| Compound | Space group | Case | Theory | Remark | Result |
|---|---|---|---|---|---|
| orthorhombic CrP₂W | #44 | - | DFT (r2SCAN) | - | energy of formation -0.42 eV per atom |
| La6FeIn2 | P-62m | - | DFT (r2SCAN) | - | states at the Fermi level per eV per atom of its element (La 5d) 0.59; states at the Fermi level per eV per atom of its element (La 4f) 0.068; states at the Fermi level per eV per atom of its element (Fe 3d) 0.32; states at the Fermi level per eV per atom of its element (In 5s) 0.011; states at the Fermi level per eV per atom of its element (In 5p) 0.33 |
| orthorhombic CuGa₂Ir | #67 | - | DFT (r2SCAN) | - | states at the Fermi level 0.10 per eV per atom |
| crystalline Os deposited on a-ZrO₂, interfacial oxygen 4.5 nm⁻² | - | - | DFT (r2SCAN) | a learned potential made the glass; this method failed its lab check | effective work function 5.116 eV |
| orthorhombic O₈Sn₃Ti (100) | #65 | - | DFT (r2SCAN) | - | surface energy 1.21 J/m² |
| WFe2Pt | P4/mmm | - | r2SCAN + spin-orbit coupling | - | magnetic anisotropy constant -8.45 MJ/m³; magnetic anisotropy energy -1.4 meV per magnetic atom |
| orthorhombic AtBr₃Cs₄ | #65 | - | r2SCAN + spin-orbit coupling | - | valence spin splitting 0.00 meV; valence spin splitting coefficient α 0.00 eV Å; conduction spin splitting 0.00 meV; conduction spin splitting coefficient α 0.00 eV Å |
| cubic N₁₂P₆SZn₄ | #217 | Zn vacancy | r2SCAN with HSE06 band edges | - | emission width at 300 K (electron capture at charge -1) 0.50 eV |